Calculated properties

r²SCAN predicts that BaRa2TeO6 (space group No. 12) has a ρ of 7.66 g/cm^3, an energy relative to the most stable decomposition products of -25 meV atom⁻¹ and a cohesive energy (E_coh) of 4.86 eV atom⁻¹. r²SCAN predicts that the Li-Zr-Fe compound LiZr3Fe8 (space group No. 115) has a root-mean-square Fermi speed ⟨v_F²⟩^(1/2) of 2.83 10⁵ m/s and an ωp↑² − ωp↓² (↑ majority spin, ↓ minority spin) of 4.1 eV². PET-OMAD-S (machine-learned potential) predicts that ordered RuGe0.25Si0.75 (space group No. 146) has a C44 of 77.23 GPa, a Poisson's ratio from the Hill-averaged bulk and shear moduli of 0.302, a polycrystalline longitudinal elastic wave velocity vl of 5.864 km s⁻¹, a shear sound speed (polycrystalline) of 3.120 km s⁻¹ and an elastic-constant Debye temperature TD of 439.5 K. HSE gives kyawthuite (bismuth antimonate) a calculated smallest valence-to-conduction band separation at the same k-point of 4.54 eV. LDA (VWN) gives Zr2WMoN4 (space group Cm) a D(E) averaged from about 0.2 eV below to about 0.2 eV above EF of 0.319 states/eV per atom. r²SCAN gives the (010) surface of LiMgPd (space group Pbam) (another cut) a surface energy σ of 1.0 J/m². r²SCAN predicts that KPd2Si2 (potassium palladium silicide) (space group No. 139) has an E_f of -0.4 eV atom⁻¹. GGA-PBEsol predicts that germanium (Ge) has a bulk modulus B0 of 68 GPa. In the lab, Ge (Fd-3m) shows a bulk modulus of 77.2 GPa.